We ran r2SCAN+rVV10 with the gap of G0W0@r2SCAN, with independent particles on Sc2GeSe4 (space group R-3m) (gap: G0W0, wavelength: 365, period: 100, width: 30, height: 150) and found that its film refractive index at 365 nm is 4.69 and its extinction coefficient k of the film at 365 nm is 1.63.